Calculated properties

PBEsol run on tetragonal LaBiO₂Cl₂ in P4mm (remark: doubtful) finished: hole effective mass (harmonic mean over directions) = 1.795 mₑ
TM run on double perovskite La₂ZnPtO₆ finished: hole effective mass (harmonic mean over directions) = 1.887 mₑ
r2SCAN+D3(BJ) run on triclinic Sb₃AsNb₄O₁₆ in P1 finished: hole effective mass (harmonic mean over directions) = 1.624 mₑ
r2SCAN run on monoclinic Ag₂Al₂STeSe₂ in C2 finished: hole effective mass (harmonic mean over directions) = 0.443 mₑ, maximum zone-centre phonon frequency ω_max of the modelled cell = 412.2 cm-1, excess enthalpy over a mechanical mixture of C2 Ag₂Al₂STe₃ and C2 Ag₂Al₂SSe₃ = 6.613 meV per atom
HSE03 run on monoclinic C₁₀H₄N₄S₄ in P2₁/c (remark: doubtful) finished: hole effective mass (harmonic mean over directions) = 1.095 mₑ
EV93 run on CaGa4O7 in C2/c, +1.5% uniaxial strain along [010] (remark: doubtful) finished: hole effective mass (harmonic mean over directions) = 1.979 mₑ
PBEsol run on trigonal NaKZnS₂ in P3m1 (remark: doubtful: the gap is so narrow that the bands may be inverted) finished: hole effective mass (harmonic mean over directions) = 2.003 mₑ
r2SCAN run on rhombohedral Mg₆HgS₆Se in R3m finished: hole effective mass (harmonic mean over directions) = 0.528 mₑ
r2SCAN+D3(BJ) run on orthorhombic C₂H₆Se₂ in P2₁2₁2₁ (remark: doubtful) finished: hole effective mass (harmonic mean over directions) = 2.664 mₑ
PBEsol+D3 run on hexagonal Pb₃Si₃N₈ in P6̄ (remark: doubtful: the gap is so narrow that the bands may be inverted) finished: hole effective mass (harmonic mean over directions) = 1.352 mₑ
rVV10 run on NbOFBr2 in C2 finished: hole effective mass (harmonic mean over directions) = 1.664 mₑ, VRH shear modulus G = 9.67 GPa, aggregate Young's modulus Y (VRH) = 24.67 GPa, isotropic Poisson ratio (VRH) = 0.275
r2SCAN+rVV10 run on triclinic C₂₆H₁₈Se₂ in P1̄, pressure: 4 GPa (remark: doubtful) finished: hole effective mass (harmonic mean over directions) = 2.592 mₑ